DFT results

tetragonal Sr4SbTe2Br (space group I4/mmm) / r²SCAN+rVV10 shifted to the HSE06 gap / static refractive index n(0): 2.42 / electronic contribution to the dielectric constant: 5.86 / n at 589 nm: 2.77 / static electronic birefringence: 0.044 / birefringence value (Δn) at λ = 589 nm: 0.009 / absorption threshold for vertical transitions at α = 1 μm⁻¹: 1.77 eV
trigonal RbAgSeCl6 (space group P312) / r²SCAN+rVV10 / principal EFG component Vzz at the Se site: -0.036 ×10²¹ V/m² / asymmetry parameter η of the Se EFG tensor: 0.07 / principal EFG component Vzz at the Cl site: 21.1 ×10²¹ V/m² / asymmetry parameter η of the Cl EFG tensor: 0.25 / Cl quadrupolar coupling magnitude: 41.7 MHz / highest nuclear quadrupole resonance frequency of chlorine: 21.1 MHz
rhombohedral MoV2C2 (space group R-3m), on the lattice of ZrV2C2 / PBEsol / lowest Γ-point phonon frequency excluding acoustic modes (imaginary reported as negative): 151.5 cm⁻¹
monoclinic Mg2Cd2HgTe5 (space group C2), neutral Te monovacancy (next to 1 Cd, 1 Hg and 2 Mg), 30-atom cell, from the pure elements / PBEsol / ΔEf: 2.13 eV